With DFT-r2SCAN, we obtain for Ba2Cu2HfS5 in C2/m a high-frequency dielectric constant ε∞ (r2SCAN) of 7.22.

With DFT-r2SCAN, we obtain for α-B2O3 in P3121 a high-frequency dielectric constant ε∞ (r2SCAN) of 2.69.

Calculations on CdZn3Se4 in P-43m with DFT-r2SCAN yield a high-frequency dielectric constant ε∞ (r2SCAN) of 6.45.

Calculations on Ra3Bi2O8 in R-3m with DFT-r2SCAN yield a high-frequency dielectric constant ε∞ (r2SCAN) of 4.04.

With DFT-r2SCAN, we obtain for NaAg3Ge2O6 in P6_322 a high-frequency dielectric constant ε∞ (r2SCAN) of 5.40.

With DFT-r2SCAN, we obtain for Si(SeO4)2 in C2/c a high-frequency dielectric constant ε∞ (r2SCAN) of 2.81.

Calculations on AgGaTe2 in I-42d with DFT-r2SCAN yield a high-frequency dielectric constant ε∞ (r2SCAN) of 9.95. Measurements on AgGaTe2 (I-42d) find an electronic permittivity of 11.86 (in the basal plane, 300 K).

With DFT-r2SCAN, we obtain for Sr3Zr2Ti(BO3)6 in P-1 a high-frequency dielectric constant ε∞ (r2SCAN) of 3.37.

With DFT-r2SCAN, we obtain for BaSc2Te4 in Pnma a high-frequency dielectric constant ε∞ (r2SCAN) of 9.30.

Calculations on HgInPSe in R3m with DFT-r2SCAN yield a high-frequency dielectric constant ε∞ (r2SCAN) of 11.46.

Calculations on ordered CdGa0.5Al0.5SbTe in Pm with DFT-r2SCAN yield a high-frequency dielectric constant ε∞ (r2SCAN) of 9.80.

With DFT-r2SCAN, we obtain for chalcopyrite CuGaS2 a high-frequency dielectric constant ε∞ (r2SCAN) of 7.41. Experimentally, CuGaS2 (I-42d) has an electronic permittivity of 6.15 (chalcopyrite).

With DFT-r2SCAN, we obtain for Mg2ZnTe3 in Cc a high-frequency dielectric constant ε∞ (r2SCAN) of 5.76.

Calculations on BaSnSeS2 in Pnma with DFT-r2SCAN yield a high-frequency dielectric constant ε∞ (r2SCAN) of 8.11.

With DFT-r2SCAN, we obtain for InGa2Sb3 in Cc a high-frequency dielectric constant ε∞ (r2SCAN) of 15.70.

With DFT-r2SCAN, we obtain for TlScO3 in R3c a high-frequency dielectric constant ε∞ (r2SCAN) of 5.57.

With DFT-r2SCAN, we obtain for AgHg2GaS4 in Pmn2_1 a high-frequency dielectric constant ε∞ (r2SCAN) of 7.59.

Calculations on Ga2SiTe in I-42d with DFT-r2SCAN yield a high-frequency dielectric constant ε∞ (r2SCAN) of 12.31.

Calculations on Zn(NO3)2·2H2O in P2_1/c with DFT-r2SCAN yield a high-frequency dielectric constant ε∞ (r2SCAN) of 2.52.

Calculations on HgBeO2 in I-4m2 with DFT-r2SCAN yield a high-frequency dielectric constant ε∞ (r2SCAN) of 5.59.

With DFT-r2SCAN, we obtain for RbCu2TaTe4 in Ama2 a high-frequency dielectric constant ε∞ (r2SCAN) of 6.90.

Calculations on Ba2PdO3 in Immm with DFT-r2SCAN yield a high-frequency dielectric constant ε∞ (r2SCAN) of 5.38.